Compound & Space group & System & Functional & Median mean free path (MFP) of heat-conducting phonons [nm] & Median group speed of heat-conducting phonon modes [km s⁻¹] & Median phonon lifetime (heat-carrying modes) [ps] \\
\hline
TiBaOF₄ & Pbcm & at T = 300 K & r2SCAN & 4.2 & 2.3 & 2.2 \\
D022 Ni₃V & - & at T = 600 K & r2SCAN & 8.2 & 2.7 & 3.4 \\
yttrium telluride Y₂Te₃ & Fddd & at T = 600 K & r2SCAN+rVV10 & 35 & 1.7 & 16 \\
magnesium iron tin oxide MgFeSn₂O₆ & P1 & at T = 300 K & r2SCAN+U & 75 & 3.4 & 17 \\